Q: What does r²SCAN give for orthorhombic SnNb$_{3}$O$_{8}$ in Pmmm?
A: The unit cell volume is 143.0 Å³, the number of atoms in the cell is 12 and the volume per atom is 11.92 Å³.

Q: What does GGA-PBEsol give for trigonal Te in P3121?
A: The unit cell volume (3 atoms) is 95.14 Å³.

Q: What does r²SCAN give for AgAsOF4 in P21/c?
A: The unit cell volume (Z = 4) is 365.1 Å³.

Task: estimate the r²SCAN result for cubic TiTaMo$_{2}$ in Fm$\bar{3}$m.
Answer: unit cell volume 260.1 Å³ and number of formula units Z 4

Q: What does PET-OMAD-S (machine-learned potential) give for Pb4Zn4Se2Te3S3 in Pm (remark: doubtful: the cells may differ in a second way, such as a distortion that only some of them made, so their differences needn't come from the stated change)?
A: The unit cell volume is 419.3 Å³, the number of formula units Z is 1 and the volume per atom is 26.21 Å³.

Task: estimate the PET-OMAD-S (machine-learned potential) result for cubic MgHfIr$_{2}$ in Fm$\bar{3}$m.
Answer: unit cell volume 252.4 Å³ and number of atoms in the cell 16

Task: estimate the CHGNet 0.3.0 (machine-learned potential) result for hcp La in P63/mmc.
Answer: unit cell volume 75.45 Å³ and number of atoms in the cell 2

Task: estimate the r²SCAN result for orthorhombic Ca$_{2}$Pt$_{2}$Al in Immm.
Answer: unit cell volume 212.3 Å³, number of formula units Z 2 and volume per atom 21.23 Å³

Task: estimate the PW91 result for rhombohedral Mg$_{5}$Ag in R32.
Answer: unit cell volume (hexagonal axes) 377.7 Å³ and number of atoms in the cell 18

Task: estimate the r²SCAN result for triclinic NbPtAg$_{3}$Pd in P1.
Answer: unit cell volume (12 atoms) 197.4 Å³

Task: estimate the r²SCAN result for monoclinic Sr$_{3}$Mg$_{4}$In$_{2}$ in C2/m.
Answer: unit cell volume 563.9 Å³ and number of atoms in the cell 18

Q: What does r²SCAN give for orthorhombic Al$_{2}$NP in Pmn2$_{1}$?
A: The unit cell volume (Z = 2) is 116.9 Å³ and the volume per atom is 14.62 Å³.